{"compound": "Be2SnSiP4", "space_group": "I-4", "system": "(100) surface, 13.1 Å film", "method": "r²SCAN+rVV10", "surface energy [J/m^2]": 1.4}
{"compound": "AlB7N4P4", "space_group": "Cm, no. 8", "system": "nanosheet, 1 ML", "method": "OFR2", "remark": "doubtful: it includes the strain energy of another functional's geometry", "formation energy from the elements [eV per atom]": -0.4}
{"compound": "Ru3NbN4", "space_group": "Pm-3m, no. 221", "method": "PBEsol", "DOS within ~0.2 eV of EF [states/eV per atom]": 1.003, "spin polarisation near the Fermi level [%]": -9.59}
{"compound": "Zr3S4Te2", "space_group": "P-3m1, no. 164", "system": "(0001)-plane biaxial strain: +1%", "method": "r²SCAN+rVV10", "lattice strain Δd/d0 of the (0001) planes [%]": -0.566}
{"compound": "HfCoPt2", "space_group": "P4/mmm, no. 123", "method": "r2SCAN", "incompressibility [GPa]": 218}
{"compound": "Ge0.3Si0.7O2 in contact with Si", "method": "r²SCAN with hybrid band edges", "remark": "a learned potential made the glass; this method failed its lab check", "ΔEc (Ge0.3Si0.7O2 relative to Si) [eV]": 2.339, "ΔEv (hole barrier) [eV]": 4.699}
{"compound": "CaAu2Se4", "space_group": "I41/a", "system": "at 1 GPa", "method": "PBEsol", "E_onset (α = 10 μm⁻¹) [eV]": 1.192, "spectral reflectance at 589 nm [%]": 43.86, "index of refraction at 589 nm": 3.704, "imaginary refractive index (589 nm)": 2.065, "index of refraction at 193 nm": 1.605, "imaginary refractive index (193 nm)": 1.877}
{"compound": "MgV2B6", "space_group": "P63/mmc, no. 194", "system": "(11-22) face", "method": "PBEsol", "workfunction [eV]": 4.4}
{"compound": "K2S3", "space_group": "Cmc21, no. 36", "method": "r²SCAN+rVV10 shifted to the HSE06 gap", "calculated absorption threshold measured from the band-gap energy [eV]": 0.16, "direct optical absorption onset E_onset at 10 μm⁻¹ [eV]": 3.47, "589 nm absorption coefficient due to k-conserving transitions [per μm]": 0.00, "ideal solar cell efficiency for a 0.5 μm thick absorber with direct absorption only [%]": 11.1}
{"compound": "Sc2GeSb", "space_group": "Cmcm, no. 63", "method": "r2SCAN", "atomic volume [Å^3/atom]": 22}
{"compound": "Co2FeO4", "space_group": "Imma, no. 74", "system": "temp. 300 K", "method": "r²SCAN+U", "lattice thermal conductivity κL of an individual 100 nm crystallite along the a axis [W/m-K]": 14, "κL along b in a single 100 nm grain [W/m-K]": 13, "κL along c in a single 100 nm grain [W/m-K]": 11}
{"compound": "SrGeP", "space_group": "P4/nmm, no. 129", "method": "PBEsol", "formation energy from the elements [eV per atom]": -0.7}